r2SCAN+rVV10 with HSE06 band edges predicts that hexagonal C(0001)/cubic InAs(110) (remark: this method failed a lab check: a barrier's change between two metals on one substrate) has a Schottky barrier Φn of -0.312 eV and a Schottky barrier Φp of 0.603 eV.